First-principles data

compound & symmetry & functional & result \\
\hline
Mg$_{5}$Ag$_{2}$Ga & Pbam, #55 & DFT (r2SCAN) & distance to the convex hull 29 meV per atom; E$_{coh}$ 2.28 eV per atom; density of states at the Fermi level 0.28 per eV per atom; bare Sommerfeld coefficient 5.20 mJ/(mol K²); mass density 4.42 g/cm³ \\
BaAu$_{3}$In & Cmcm, #63 & DFT (r2SCAN) & distance to the convex hull 50 meV per atom; E$_{coh}$ 3.51 eV per atom; density of states at the Fermi level 0.35 per eV per atom; bare Sommerfeld coefficient 4.15 mJ/(mol K²); mass density 10.89 g/cm³; formation energy with SOC -0.563 eV per atom \\